First-principles data

Li₁₂Mg₃Si₄ in No. 220
functional: r2SCAN
unit cell volume: 1216 Å³
number of formula units Z: 4

Ir₃In₃B in No. 189
functional: r2SCAN
unit cell volume: 117.5 Å³
number of formula units Z: 1

CoPd3B2 in Fmm2
functional: PBE
unit cell volume: 269.7 Å³
number of formula units Z: 4

FePtNi in No. 156
functional: MACE-MPA-0 (machine-learned potential)
unit cell volume (3 atoms): 39.72 Å³

SrCO₃ in No. 155
functional: HSE06
unit cell volume (hexagonal axes): 219.2 Å³
number of atoms in the cell: 15

CsCuC₂ in No. 123
functional: SevenNet-0 (machine-learned potential)
unit cell volume: 116.1 Å³
number of formula units Z: 1

NaFeI₂F₂ in No. 98
functional: r2SCAN+U
unit cell volume: 589.9 Å³
number of atoms in the cell: 24
volume per atom: 24.58 Å³

TiCoSi in No. 62
functional: WC
unit cell volume (Z = 4): 152.7 Å³

HgSO4 in Pmn21
functional: PBE
unit cell volume: 167.6 Å³
number of atoms in the cell: 12

Cs₃K₂AuBi₂ in No. 12
functional: PET-MAD-S 1.6 (machine-learned potential)
unit cell volume (Z = 2): 680.5 Å³

Gd₄Ti₃O₁₂ in No. 14
functional: r2SCAN
unit cell volume (Z = 2): 465.1 Å³

LuScTe₂BrCl in No. 25
functional: rVV10
unit cell volume (6 atoms): 189.2 Å³

W₃MoC₄ in No. 38
functional: r2SCAN
unit cell volume: 166.3 Å³
number of formula units Z: 2
volume per atom: 10.40 Å³

HfSi₅C₅Sn in No. 156
functional: SevenNet-l3i5 (machine-learned potential)
unit cell volume (Z = 1): 159.0 Å³

SrSiF₆ in No. 225
functional: PBEsol
unit cell volume (32 atoms): 550.0 Å³

LaSeO₃F in No. 11
functional: r2SCAN+D3(BJ)-ATM
unit cell volume (Z = 2): 229.0 Å³

RbTaTeO6 in P-31c
functional: r2SCAN
unit cell volume (Z = 2): 305.8 Å³

CuBeBr3 in P2221
functional: r2SCAN+rVV10
unit cell volume: 480.8 Å³
number of atoms in the cell: 20
volume per atom: 24.04 Å³

RbKCsTiOF5 in Imm2
functional: SevenNet-l3i5 (machine-learned potential)
unit cell volume: 434.8 Å³
number of formula units Z: 2

fcc Li
functional: WC
unit cell volume: 82.55 Å³
number of atoms in the cell: 4
volume per atom: 20.64 Å³

SiGe3 in Cmcm
functional: PET-MAD-S 1.6 (machine-learned potential)
unit cell volume (16 atoms): 353.9 Å³

Rb₂NiCo₂S₄ in No. 69
functional: r2SCAN
unit cell volume (Z = 4): 801.0 Å³

Ru₄Ir₃ in No. 176
functional: r2SCAN
unit cell volume: 193.2 Å³
number of formula units Z: 2

HfNiSi₃ in No. 65
functional: PBEsol
unit cell volume (Z = 4): 291.2 Å³
volume per atom: 14.56 Å³

ordered Ta₀.₅Nb₁.₅CAs in No. 156
functional: PET-OMat-S (machine-learned potential)
unit cell volume (8 atoms): 116.4 Å³

SnIn₂S₂Te₂ in No. 119
functional: LDA
unit cell volume (Z = 2): 365.4 Å³
volume per atom: 26.10 Å³

LaGa₂ in No. 191
functional: LDA
unit cell volume (Z = 1): 67.67 Å³
volume per atom: 22.56 Å³

Be₃ZnO₄ in No. 6
functional: PBEsol
unit cell volume (8 atoms): 64.30 Å³

ordered Sc₀.₅Ga₀.₅N in No. 59
functional: MACE-MPA-0 (machine-learned potential)
unit cell volume: 84.77 Å³
number of atoms in the cell: 8

InGaAl2Sb2As2 in Cm
functional: MACE-MPA-0 (machine-learned potential)
unit cell volume: 358.8 Å³
number of atoms in the cell: 16
volume per atom: 22.43 Å³

Ce2OS2 in P21/c
functional: r2SCAN
unit cell volume: 439.2 Å³
number of atoms in the cell: 20

CsNaMgSe₂ in No. 119
functional: r2SCAN
unit cell volume (10 atoms): 306.2 Å³